* CsC₆ (space group R-3m): DFT-r2SCAN total magnetic moment 0.00 μB per formula unit
* Mg₇Cd₈SnSi₁₆P₃₂ (space group P-4): r²SCANh magnetic moment 0.00 μB per formula unit
* MgBe₄TeSe₄ (space group I-4): HSEsol magnetic moment 0.00 μB per formula unit
* trippkeite copper(II) metaarsenite: r²SCAN+U+rVV10 net moment per formula unit 1.00 μB
* AlRhF₆ (space group Fm-3m): DFT-r2SCAN net moment 0.00 μB/formula unit
* UNi₂As₂ (space group P4/nmm): DFT-r2SCAN (remark: the magnetic order is undecided) magnetic moment 0.00 μB per formula unit
* Zr₅PtP (space group Cc): DFT-r2SCAN magnetic moment 0.00 μB per formula unit
* PbBe₄HfO₇ (space group F-43m): DFT-r2SCAN net moment 0.00 μB/formula unit
* Pt₃Tl₂ (space group P6₃/mmc): DFT-r2SCAN net moment 0.00 μB per formula unit
* YbFe₂Ge₂ (space group I4/mmm): HISS (remark: doubtful: the result may owe much to the strain of another method's geometry) net magnetic moment per formula unit 5.35 μB
* FePO (space group P2₁/c): DFT-PBEsol (remark: another spin order may be lower) net magnetic moment 1.00 μB/formula unit
* Fe₂Rh (space group Fd-3m): DFT-HSE06 (remark: another spin order may be lower) net moment 7.09 μB per formula unit
* D019 Ni₃In: DFT-PBEsol magnetic moment 0.50 μB/formula unit
* Zr₂Te₃Br (space group P3m1): rev-vdW-DF2 magnetic moment 0.00 μB per formula unit
* Sc2HfGa (space group P-3m1): DFT-r2SCAN (remark: the magnetic order is undecided) magnetic moment 0.86 μB per formula unit
* MnSO4 (space group C2/c): WC (remark: not the ground state) net magnetic moment 5.00 μB per formula unit
* K₃Hg₆Sn₄F₂₃ (space group C2/m): DFT-r2SCAN total spin moment 0.00 μB per formula unit
* manganese tantalate (MnTa₂O₆) (space group C2/m): PBEsol+U (remark: other calculations of this phase find no net moment) net magnetic moment per formula unit 5.00 μB
* L12 Fe₃Pt: TM magnetic moment per formula unit 8.60 μB
* TmRh₂P₂ (space group P-3m1): DFT-r2SCAN (remark: 4f moments left out) net magnetic moment 0.00 μB/formula unit
* C24H26Co (space group P-1): r²SCAN+rVV10 magnetic moment 1.00 μB per formula unit
* MgB2O4 (space group Pccn): DFT-r2SCAN total magnetic moment per formula unit 0.00 μB
* iron palladium (FePd) (space group R-3m): DFT-PBE net moment 3.23 μB/formula unit
* lead hafnate (PbHfO₃) (space group R3c): DFT-r2SCAN total spin moment 0.00 μB/formula unit